Calculated properties

At the r²SCAN+rVV10 level, BaLa<sub>5</sub>Te<sub>6</sub> (C2/m) shows a N(E<sub>F</sub>) of 0.60 per eV per atom.
According to r2SCAN, Al<sub>2</sub>FeSc<sub>8</sub> (C2/m) has a net magnetization of 0.018 T and a spin polarization at the Fermi level of 13 %.
According to r2SCAN, Ga<sub>4</sub>IrMg (C2/m) has a total DOS at the Fermi energy calculated with SOC of 0.24 per eV per atom.
According to r2SCAN, BaIrP (Cmce) has a minimum Ir–P interatomic distance of 2.24 Å and a minimum Ba–P interatomic distance of 3.38 Å.
According to LDA, Ta2Nb (I4/mmm) has an elastic constant C<sub>13</sub> of 166.7 GPa, an elastic constant C<sub>33</sub> of 298.4 GPa, an elastic constant C<sub>44</sub> of 51.03 GPa, a ν<sub>H</sub> of 0.376, a polycrystalline longitudinal sound velocity of 4.413 km/s and a v<sub>t</sub> (polycrystal) of 1.967 km/s.
At the r²SCAN shifted to the HSE06 gap with spin–orbit coupling level, AgBa<sub>2</sub>Bi (Fm-3m) shows an α at 589 nm (direct transitions only) of 39 per μm and an ideal PCE at 0.5 μm absorber thickness (direct transitions only) of 2.1 %.
At the r2SCAN level, Co4GaSn3 (R3) shows a bulk elastic modulus of 141 GPa.
According to r2SCAN, K2YbMoO4(PO4) (Ibca) has a net magnetization of 0.058 T.
According to r2SCAN, BiNiTe (Pmn2<sub>1</sub>) has a total DOS at the Fermi energy calculated with SOC of 0.60 per eV per atom.
At the r²SCAN+U and HSE06 level, MnO<sub>14</sub>P<sub>4</sub>V (P1) (remark: signs depend on the cell's orientation) shows a piezoelectric matrix element d<sub>21</sub> (strain-charge form) of -0.4 pC/N, a piezoelectric matrix element d<sub>22</sub> (strain-charge form) of -1.7 pC/N, a piezoelectric matrix element d<sub>23</sub> (strain-charge form) of -0.2 pC/N, a piezoelectric matrix element d<sub>24</sub> (strain-charge form) of -4.1 pC/N, a piezoelectric matrix element d<sub>25</sub> (strain-charge form) of 1.4 pC/N and a piezoelectric matrix element d<sub>26</sub> (strain-charge form) of 2.9 pC/N.
According to r²SCAN+rVV10, Tl3TbTm2Se6 (C2/m) (remark: 4f levels left out) has a formation energy relative to the convex hull of 0.0 meV atom⁻¹, a calculated density of 7.83 g/cm^3 and a heat of formation with spin-orbit effects included of -1.567 eV per atom.
At the r²SCAN+rVV10 with HSE06 band edges level, GeS/HfSe<sub>3</sub> bilayer shows a conduction band offset ΔE<sub>c</sub> (positive if lower in the bottom layer) of 1.52 eV.